First-principles data

Calculations on NbPd6Bi [P4/mmm] with DFT-r2SCAN yield a mean atomic volume of 16 A^3/atom.
Calculations on a Nb<sub>3</sub>Pt(100)/beryllium telluride (110) stack with r²SCAN+rVV10 yield a shortest distance across the interface of 2.30 angstrom and an interface dipole potential step ΔV of 0.10 eV.
With PET-OMat-S (machine-learned potential), we obtain for Zr substituting for Ta in Ta2O5 [Cmmm] (1 in 8) a substitution energy of 0.2 eV.
With DFT (HSE06), we obtain for Li<sub>8</sub>MnO<sub>6</sub> [R-3, #148] a HSE06 generalized Kohn–Sham gap underlying the G₀W₀ calculation of 3.87 eV.
Calculations on BeIn2S4 [Fd-3m] with DFT-HSE06 yield a theoretical lowest direct bandgap of 2.28 eV.
Calculations on VAuGa [P4/nmm, #129] with DFT-r2SCAN yield a stiffness matrix element C<sub>11</sub> of 141 GPa, a stiffness matrix element C<sub>12</sub> of 92.6 GPa, a stiffness matrix element C<sub>13</sub> of 95.8 GPa, a stiffness matrix element C<sub>33</sub> of 198 GPa, a stiffness matrix element C<sub>44</sub> of 30.9 GPa and a stiffness matrix element C<sub>66</sub> of 69.7 GPa.
With HSE06 + SOC, we obtain for the indium phosphide–Hg<sub>0.125</sub>Zn<sub>0.875</sub>Se<sub>0.5</sub>Te<sub>0.5</sub> heterointerface grown on InP(110) a VBO (first layer relative to the second layer) of -0.181 eV, a theoretical band gap E<sub>g</sub> of the first layer of 1.384 eV and a theoretical band gap E<sub>g</sub> of the second layer of 1.562 eV.
Calculations on Ca<sub>2</sub>Pt<sub>4</sub>Ga<sub>3</sub>Si [P-4m2, #115] with DFT-r2SCAN yield a nearest-neighbour Pt–Ga distance of 2.48 angstrom, a nearest-neighbour Pt–Si distance of 2.48 angstrom and a nearest-neighbour Ca–Ga distance of 3.20 angstrom.
With DFT-r2SCAN, we obtain for Pt<sub>6</sub>ZnGa<sub>8</sub> [R-3, #148] a CIE L* of 75, an a* value of -4, a CIELAB b* of -3 and a metric chroma C*<sub>ab</sub> of 5.
Calculations on a lithium niobite (0001)/titanium dioxide (101) (I4<sub>1</sub>/amd) stack with r²SCAN+rVV10 yield an ideal work of separation (W<sub>sep</sub>) of 1.26 J m-2, a shortest distance across the interface of 1.77 angstrom and an interface dipole potential step ΔV of -3.43 eV.
Calculations on CsCuAuS2 [Cmme] with r²SCAN+rVV10 yield a net magnetization of 0.0 μB per atom.
With DFT-HSE06, we obtain for Rb<sub>3</sub>HfS<sub>3</sub> [C2/m, #12] a theoretical lowest direct bandgap of 0.96 eV, a theoretical band gap in the presence of spin-orbit coupling of 0.74 eV and a theoretical SOC-corrected minimum direct gap of 0.96 eV.
With HSE06+D3, we obtain for H<sub>2</sub>Sb<sub>2</sub>ZrO<sub>6</sub> [P-3m1, #164] (remark: doubtful: two programs disagree under rVV10) a lattice parameter c of 5.714 angstrom.
Calculations on Sr<sub>4</sub>InGe<sub>3</sub> [Pmm2, #25] with DFT-r2SCAN yield a B<sub>0</sub> of 39 GPa.
With r²SCAN+rVV10 with HSE06 band edges, we obtain for Fm-3m RbCl(110) on P63/mmc MoTe2(0001), fit 2 a VBO (film relative to the substrate) of -2.14 eV and a CBO (film relative to the substrate) of 2.95 eV.
Calculations on Pd3Bi2S2 [C2/m] with HSE06 + SOC yield a σ/τ (no doping, third principal direction, T = 300 K) of 110 ×10¹⁸ per Ω m s, a σ/τ (no doping, third principal direction, T = 600 K) of 110 ×10¹⁸ per Ω m s and a σ/τ (no doping, third principal direction, T = 900 K) of 110 ×10¹⁸ per Ω m s.
With DFT-r2SCAN, we obtain for Ga<sub>4</sub>PAsSb<sub>2</sub> [Amm2, #38] (remark: without LO-TO splitting) a highest-frequency Γ mode without LO–TO splitting of 321 1/cm.
Calculations on Mg<sub>9</sub>InGa<sub>2</sub> [P4/mmm, #123] with DFT-r2SCAN yield a N_5s(E<sub>F</sub>) of In in states/(eV·In atom) of 0.067, a N_5p(E<sub>F</sub>) of In in states/(eV·In atom) of 0.71, a N_4s(E<sub>F</sub>) of Ga in states/(eV·Ga atom) of 0.057 and a N_4p(E<sub>F</sub>) of Ga in states/(eV·Ga atom) of 0.72.
Calculations on PtBi<sub>4</sub> [C2/c, #15] with r²SCAN+rVV10 yield a plasma frequency of 3.23 eV, an rms band velocity at the Fermi level of 5.90 ×10⁵ m/s, a λ × ρ<sub>0</sub> of 29.6 ×10⁻¹⁶ Ω m², a lowest Drude plasma frequency of 2.89 eV, a max. plasma freq. of 3.80 eV and a ρλ product along the best axis of 22.6 ×10⁻¹⁶ Ω m².
Calculations on a F atom occupying a Se lattice site in MgZnSeS [P3m1, #156] (in the growth that favours it most) with r²SCAN with HSE06 band edges (remark: further charges may be stable) yield an E<sub>form</sub> (E<sub>F</sub> at midgap) of 0.22 eV.
With r²SCAN+rVV10, we obtain for Tl5AsBr8 [F-43m] a number of electrons in occupied 4p states per Br atom of 5.3 and a VBM-referenced center of mass of the occupied Br 4p partial DOS of -2.16 eV.
With HSEsol, we obtain for a (010) slab of NiCuAl [Cmcm, #63] (11.7 Å film) a theoretical electronic band gap of 0.0 eV.
With DFT-r2SCAN, we obtain for YSnF<sub>7</sub> [P2<sub>1</sub>/c, #14] (at 600 K) a third-order anharmonic force in classically sampled thermal configurations as a percent of the harmonic force of 25, a percent 4-phonon contribution to τ⁻¹ of heat-carrying phonons of 22 and a coherence contribution to lattice thermal conductivity in percent of 47.
With DFT-r2SCAN, we obtain for BaAu<sub>2</sub>Al [Pnma, #62] an imaginary part of the interband dielectric function at 0.5 eV of 63, an imaginary part of the interband dielectric function at 0.75 eV of 46, an imaginary part of the interband dielectric function at 1 eV of 38, an imaginary part of the interband dielectric function at 1.25 eV of 27, an imaginary part of the interband dielectric function at 1.5 eV of 21 and an imaginary part of the interband dielectric function at 2 eV of 14.